With PBEsol+DMFT, we obtain for AuRhHf4 (No. 123) an electronic specific-heat coefficient γ of 8.082 mJ/(mol K²).
Calculations on YVN2 (R-3m) with PBEsol+DMFT yield an electronic specific-heat coefficient γ of 9.496 mJ/(mol K²).
Calculations on Ni2Co5Ru3 (No. 8) with PBEsol+DMFT yield an electronic specific-heat coefficient γ of 88.13 mJ/(mol K²).
With PBEsol+DMFT, we obtain for the (10-10) surface of Nb2CrFe3 (P63/mmc) (8.3 Å film) an electronic specific-heat coefficient γ of 45.480 mJ/(mol K²).